Simulation summary

Mg3MoN4 (space group C2/m) (temp. 300 K) was studied in r2SCAN, where its lattice thermal conductivity κ_L of an individual 100 nm crystallite along the a axis equals 11 W/m·K, its single-grain lattice thermal conductivity κ_l (b axis, 100 nm grain) equals 7.8 W/m·K and its c-axis lattice thermal conductivity of a single 100 nm grain equals 7.9 W/m·K.
CsLuS2 (space group P63/mmc) (temp. 300 K) was studied in r2SCAN+rVV10, where its lattice thermal conductivity κ_L of an individual 100 nm crystallite along the a axis equals 3.6 W/m·K, its single-grain lattice thermal conductivity κ_l (b axis, 100 nm grain) equals 3.6 W/m·K and its c-axis lattice thermal conductivity of a single 100 nm grain equals 1.8 W/m·K.
KMgAs (space group P4/nmm) (temp. 600 K) was studied in r2SCAN+rVV10, where its lattice thermal conductivity κ_L of an individual 100 nm crystallite along the a axis equals 2.4 W/m·K, its single-grain lattice thermal conductivity κ_l (b axis, 100 nm grain) equals 2.4 W/m·K and its c-axis lattice thermal conductivity of a single 100 nm grain equals 0.87 W/m·K.
Within r2SCAN, Er3O2F5 (space group Pnma) (at 300 K) is found to have a lattice thermal conductivity κ_L of an individual 100 nm crystallite along the a axis of 2.6 W/m·K, a single-grain lattice thermal conductivity κ_l (b axis, 100 nm grain) of 1.7 W/m·K and a c-axis lattice thermal conductivity of a single 100 nm grain of 2.0 W/m·K.
Ba2Cd2O2TeSe (space group P3m1) (temp. 300 K) was studied in r2SCAN+rVV10, where its lattice thermal conductivity κ_L of an individual 100 nm crystallite along the a axis equals 2.3 W/m·K, its single-grain lattice thermal conductivity κ_l (b axis, 100 nm grain) equals 2.3 W/m·K and its c-axis lattice thermal conductivity of a single 100 nm grain equals 1.1 W/m·K.
SnF4 (space group I41/a) (temp. 600 K) was studied in r2SCAN, where its lattice thermal conductivity κ_L of an individual 100 nm crystallite along the a axis equals 1.7 W/m·K, its single-grain lattice thermal conductivity κ_l (b axis, 100 nm grain) equals 1.7 W/m·K and its c-axis lattice thermal conductivity of a single 100 nm grain equals 2.6 W/m·K.
Within r2SCAN+rVV10, Ge2SiAs3 (space group C2/m) (temp. 300 K) is found to have a lattice thermal conductivity κ_L of an individual 100 nm crystallite along the a axis of 2.3 W/m·K, a single-grain lattice thermal conductivity κ_l (b axis, 100 nm grain) of 16 W/m·K and a c-axis lattice thermal conductivity of a single 100 nm grain of 3.1 W/m·K.
CaHgO2 (space group R-3m) (temp. 600 K) was studied in r2SCAN, where its lattice thermal conductivity κ_L of an individual 100 nm crystallite along the a axis equals 5.2 W/m·K, its single-grain lattice thermal conductivity κ_l (b axis, 100 nm grain) equals 5.2 W/m·K and its c-axis lattice thermal conductivity of a single 100 nm grain equals 6.7 W/m·K.
Within r2SCAN+U, AlMoO3 (space group P21/m) (temp. 300 K) is found to have a lattice thermal conductivity κ_L of an individual 100 nm crystallite along the a axis of 11 W/m·K, a single-grain lattice thermal conductivity κ_l (b axis, 100 nm grain) of 24 W/m·K and a c-axis lattice thermal conductivity of a single 100 nm grain of 6.4 W/m·K.
Within r2SCAN, tetragonal double perovskite Ba2HoTaO6 (temp. 300 K) is found to have a lattice thermal conductivity κ_L of an individual 100 nm crystallite along the a axis of 2.2 W/m·K, a single-grain lattice thermal conductivity κ_l (b axis, 100 nm grain) of 2.2 W/m·K and a c-axis lattice thermal conductivity of a single 100 nm grain of 2.3 W/m·K.
Within r2SCAN, Zn3ScGaO6 (space group R3m) (temp. 300 K) is found to have a lattice thermal conductivity κ_L of an individual 100 nm crystallite along the a axis of 14 W/m·K, a single-grain lattice thermal conductivity κ_l (b axis, 100 nm grain) of 14 W/m·K and a c-axis lattice thermal conductivity of a single 100 nm grain of 4.0 W/m·K.
double perovskite Sr2FeSbO6 (space group P21/c) (temp. 300 K) was studied in r2SCAN+U, where its lattice thermal conductivity κ_L of an individual 100 nm crystallite along the a axis equals 2.6 W/m·K, its single-grain lattice thermal conductivity κ_l (b axis, 100 nm grain) equals 2.8 W/m·K and its c-axis lattice thermal conductivity of a single 100 nm grain equals 2.5 W/m·K.